DFT results

InSbS3 [Cmc21] by r2SCAN+D3(BJ)-ATM → volume of the conventional unit cell 478.0 Å³, number of atoms in the cell 20
MgAl2O4 [I4/mmm] by MACE-MPA-0 (machine-learned potential) → conventional cell volume (Z = 2) 146.3 Å³
SnSr2Te3 [P-3m1] by r2SCAN50 → unit cell volume 213.8 Å³, number of atoms in the cell 6
GaAsTe2 [R-3m] by DFT (PBEsol) → conventional cell volume (hexagonal axes, 12 atoms) 303.6 Å³, volume per atom 25.30 Å³
tetragonal holmium pyrogermanate by DFT (r2SCAN) → unit cell volume 567.6 Å³, number of atoms in the cell 44, volume per atom 12.90 Å³
Ba3Sc2O5F2 [I4/mmm] by DFT (r2SCAN) → unit cell volume (Z = 2) 382.1 Å³, volume per atom 15.92 Å³
PbTi3O [Pm-3m] by SevenNet-0 (machine-learned potential) → unit-cell volume (5 atoms) 75.65 Å³
CdZnO2 [P-4m2] by DFT (PBE) → unit cell volume (4 atoms) 57.73 Å³
HfCdF6 [R-3] by DFT (r2SCAN) → volume of the unit cell (hexagonal axes, Z = 3) 446.6 Å³, volume per atom 18.61 Å³
Ba2PrWO6 [C2/m] by r2SCAN+U → unit cell volume (20 atoms) 318.4 Å³, volume per atom 15.92 Å³
Sb2STe2 [R3m] by PBE+D3(BJ) → cell volume V (hexagonal axes) 426.6 Å³, number of formula units Z 3
HfFeTlS3 [Cmcm] by DFT (r2SCAN) → unit cell volume 517.9 Å³, number of formula units Z 4
CdMgSSe [P3m1] by DFT (r2SCAN) → volume of the unit cell 102.8 Å³, number of formula units Z 1, volume per atom 25.70 Å³
NiTeSe [Pmn21] by SG4 → unit cell volume 115.8 Å³, number of atoms in the cell 6
Cs2AgF4 [Cmce] by r2SCAN+D3 → unit cell volume 585.2 Å³, number of atoms in the cell 28, volume per atom 20.90 Å³
TiFe3O6 [P-1] by r2SCAN+U → volume of the unit cell 217.8 Å³, number of formula units Z 2
Ni5TiBSi2 [Amm2] by MACE-MPA-0 (machine-learned potential) → unit cell volume (18 atoms) 196.5 Å³
CdHgSe2 [P3m1] by PET-MAD-S 1.6 (machine-learned potential) → volume of the conventional unit cell 117.3 Å³, number of formula units Z 1, volume per atom 29.33 Å³
ordered Mg0.25Cd0.75Se0.75S0.25 [R3m] by DFT (PBEsol) → volume of the unit cell (hexagonal axes, 24 atoms) 642.6 Å³
Gd2HfB4 [C2/m] by DFT (r2SCAN) → unit cell volume 195.6 Å³, number of formula units Z 2
NbMgCaN3 [C2] by optB88-vdW → cell volume V 342.0 Å³, number of atoms in the cell 24
Au2ZnF8 [C2/m] by r2SCAN+rVV10 → volume of the unit cell 295.4 Å³, number of atoms in the cell 22
Cu2SiS3 [Cmc21] by PET-OMAD-S (machine-learned potential) → unit cell volume 409.1 Å³, number of formula units Z 4, volume per atom 17.05 Å³
Al4TiLa [P6/mmm] by rev-vdW-DF2 → conventional cell volume (Z = 1) 119.9 Å³